First-principles data

When AlPt<sub>5</sub>Fe<sub>4</sub> (P4/mmm, tetragonal) is calculated with r²SCAN, the density of states at the Fermi level with spin-orbit coupling is 0.50 per eV per atom and the cohesive energy per atom with spin-orbit coupling (SOC) is 5.24 eV per atom.
When MoTa<sub>2</sub>Se<sub>4</sub>S<sub>2</sub> (P3m1, trigonal) is calculated with r²SCAN+rVV10, the density of states at the Fermi level with spin-orbit coupling is 0.32 per eV per atom.
When Sn<sub>2</sub>Pd<sub>2</sub>Ca (C2/m, monoclinic) is calculated with r²SCAN, the density of states at the Fermi level with spin-orbit coupling is 0.32 per eV per atom.
We ran r²SCAN+rVV10 on TlSbTeSe (R3m, rhombohedral) and found that its density of states at the Fermi level with spin-orbit coupling is 0.00 per eV per atom.
We ran r²SCAN+rVV10 on ZrY<sub>4</sub>Sb<sub>5</sub> (I4/m, tetragonal) and found that its density of states at the Fermi level with spin-orbit coupling is 0.26 per eV per atom.
When La2WCrC3 (Cm) is calculated with r²SCAN, the density of states at the Fermi level with spin-orbit coupling is 0.45 per eV per atom and the cohesive energy per atom with spin-orbit coupling (SOC) is 6.14 eV per atom.
We ran r²SCAN on TlMnZrS3 (Cmcm) and found that its density of states at the Fermi level with spin-orbit coupling is 0.26 per eV per atom.
We ran r²SCAN on Pt<sub>6</sub>NiMg (P4/mmm, tetragonal) and found that its density of states at the Fermi level with spin-orbit coupling is 0.93 per eV per atom and its cohesive energy per atom with spin-orbit coupling (SOC) is 4.98 eV per atom.